{"compound": "Cu2MgSiO4", "space_group": "P-3m1", "method": "MACE-MPA-0 (machine-learned potential)", "volume of the conventional unit cell [Å³]": 86.99, "number of atoms in the cell": 8}
{"compound": "MgBeAlF₇", "space_group": "P2₁/c, no. 14", "method": "HSE06", "volume of the conventional unit cell (40 atoms) [Å³]": 630.8}
{"compound": "Zn₃AlRhO₆", "space_group": "R3m, no. 160", "method": "r²SCAN", "volume of the conventional unit cell (hexagonal axes, Z = 3) [Å³]": 359.0}
{"compound": "LiCaSb", "space_group": "Pnma, no. 62", "method": "r2SCAN+rVV10", "volume of the conventional unit cell (Z = 4) [Å³]": 290.9, "volume per atom [Å³]": 24.24}
{"compound": "AlSiCN", "space_group": "R3m, no. 160", "method": "HSE06", "volume of the conventional unit cell (hexagonal axes, 12 atoms) [Å³]": 124.3}
{"compound": "InGaBAs3", "space_group": "Imm2", "method": "PET-MAD-S 1.6 (machine-learned potential)", "volume of the conventional unit cell [Å³]": 253.2, "number of formula units Z": 2, "volume per atom [Å³]": 21.10}
{"compound": "WCu", "space_group": "P6₃/mmc, no. 194", "method": "r2SCAN+SOC", "volume of the conventional unit cell (Z = 2) [Å³]": 60.08, "volume per atom [Å³]": 15.02}
{"compound": "Li₃POSe₃", "space_group": "Cm, no. 8", "method": "LDA", "volume of the conventional unit cell (16 atoms) [Å³]": 293.3}